We ran r²SCAN on YCu2Ga3 (P6/mmm) and found that its convex hull distance ΔE_hull is 48 meV per atom, its E_coh per atom is 3.83 eV atom⁻¹, its N(E_F) is 0.25 per eV per atom, its bare Sommerfeld coefficient is 3.54 mJ/(mol K²) and its density ρ is 7.29 g cm⁻³.